Computed values

According to DFT-HSE06, Hg2PbS5SeZn3 in Cm has a mean distance from the Pb site to its 4 nearest neighbours of 2.819 Å. At the DFT-HSE06 level, V6WO12 in R-3 shows a net magnetic moment of 0.6 μB/atom. At the DFT-HSE06 level, a random alloy of PbxSr1−xS (x = 0.745) in Fm-3m shows a calculated band gap with spin-orbit coupling of 1.32 eV and a calculated gap bowing of 3.89 eV. According to DFT-r2SCAN, HfMg4Pt5 in P4/mmm has a resistivity times mean free path along worst axis of 14.1 ×10⁻¹⁶ Ω m². According to DFT-r2SCAN, Ag2CdS2Se2Sn in Fmm2 has a volume of 26 Å³/atom. According to r2SCAN+rVV10, H2Mg7Mo3N12O2W3 in P3m1 has a density of 7.53 g/cm³, an energy above competing phases of 44 meV/atom and a cohesive energy of 5.52 eV/atom. At the DFT-r2SCAN level, Ge2Th in Cmmm shows a volume of 24 Å³/atom. At the DFT-HSE06 level, interstitial O in Zr(PO4)F in C2/c (remark: further charges may be stable) shows a transition level above valence band (+1/0) of 1.33 eV and a transition level below conduction band (+1/0) of 4.80 eV. According to DFT-r2SCAN, La4P9Rh8 in Cmcm has a permittivity at 633 nm (ε1) of 5.0 and a permittivity at 633 nm (ε2) of 17. According to DFT-HSE06, CoO6OsRa in P312 has a sizes of the largest moments within atomic spheres (Os) of 0.45 μB. At the DFT-r2SCAN level, Al7CuY2 in P4mm shows a states at the Fermi level per eV per atom of its element (Y 4d) of 0.56, a states at the Fermi level per eV per atom of its element (Cu 3d) of 0.048 and a states at the Fermi level per eV per atom of its element (Al 3p) of 0.18. According to DFT-r2SCAN, AgAl3Sr3 in C2/m has a field gradient Vzz (Ag) of 5.47 ×10²¹ V/m² and a field gradient's asymmetry (Ag) of 0.54. At the DFT-PBEsol level, Mg2Pb4Se5Te in P-3m1 (remark: without LO-TO splitting) shows a highest zone-center phonon frequency of 259 cm-1. According to DFT-HSE06, interstitial In in corundum-type In2O3 in R-3c (remark: further charges may be stable) has a transition level above valence band (+3/+2) of 2.57 eV, a transition level below conduction band (+3/+2) of 0.17 eV, a transition level above valence band (+2/+1) of 2.66 eV, a transition level below conduction band (+2/+1) of 0.07 eV, a transition level above valence band (+1/0) of 2.72 eV and a transition level below conduction band (+1/0) of 0.02 eV. At the r2SCAN+rVV10 level, Br5Cs2IPa in I4mm shows an energy above hull of 5 meV/atom, a cohesive energy of 3.80 eV/atom, a density of 4.82 g/cm³ and a formation energy with spin-orbit coupling of -1.878 eV/atom. At the r2SCAN+U level, LiNiO6Pt2 in C2/m shows an electron density of states mass of 3.8 m_e, an effective density of conduction states at 300 K of 1.9e+20 per cm³, a distance to the next conduction band of its spin of 1.75 eV, a hole mass of 3.6 m_e, a hole density of states mass of 6.3 m_e and an effective density of valence states at 300 K of 3.9e+20 per cm³.